First-principles data

With r2SCAN meta-GGA, we obtain for a (110)-oriented tetragonal CoMnN2 surface [I-42d] an E_surf of 1.6 J/m^2.